First-principles data

Q: What does r²SCAN+rVV10 give for antiperovskite Sr3PbO (space group Pm-3m)?
A: The net moment is 0.00 μB/formula unit.

Task: estimate the r²SCAN result for AgCd2InS4 (space group Pmn21, no. 31).
Answer: net moment 0.00 μB/formula unit

Task: estimate the r²SCAN+rVV10 result for hexagonal GaO3Y (space group P63cm, no. 185).
Answer: net moment 0.00 μB/formula unit

Q: What does DFT-LDA give for MnB (space group Cmcm)?
A: The net moment is 1.86 μB/formula unit.

Task: estimate the r²SCAN+D3 result for CsCl-type HoRh (remark: 4f moments left out).
Answer: net moment 0.00 μB/formula unit

Task: estimate the r²SCAN result for CdCu6O8 (space group Fm-3m, no. 225) (remark: the magnetic order is undecided).
Answer: net moment 1.30 μB/formula unit

Task: estimate the PBE+U result for O6Sr2TeV (space group R-3m, no. 166).
Answer: net moment 0.00 μB/formula unit

Q: What does r²SCAN give for KO6Sb2Sr (space group P4/mmm, no. 123)?
A: The net moment is 0.00 μB/formula unit.

Q: What does r²SCAN+rVV10 give for CuHfTaTe5 (space group C2/m, no. 12)?
A: The net moment is 0.00 μB/formula unit.

Q: What does r²SCAN give for Cr5W4 (space group I4/mmm, no. 139)?
A: The net moment is 0.00 μB/formula unit.

Task: estimate the r²SCAN result for B24Ca12O72PbTi11 (space group P-1, no. 2).
Answer: net moment 0.00 μB/formula unit

Q: What does HSE give for PbFCl-type BaBrF?
A: The net moment is 0.00 μB/formula unit.